r²SCAN predicts that Ca2Pt4Zn3Ga [P-4m2] has a cell volume (Z = 1) of 184.8 Å³.

r²SCAN predicts that TiNi₅ [Cmmm, No. 65] has a volume of the conventional unit cell of 133.1 Å³ and a number of atoms in the cell of 12.

MACE-MPA-0 (machine-learned potential) gives xenotime-type LuPO₄ a volume of the conventional unit cell (24 atoms) of 280.1 Å³.

r²SCAN predicts that BaAuGa2 [R-3m] has a unit cell volume (hexagonal axes, 12 atoms) of 306.5 Å³.